First-principles data

| compound | space group | functional | unit cell volume [Å³] | number of formula units Z |
|---|---|---|---|---|
| AgMgGaTe3 | Cm | r2SCAN+rVV10 | 375.7 | 2 |
| YRhIn2 | Cmcm | PET-OMat-S (machine-learned potential) | 352.8 | 4 |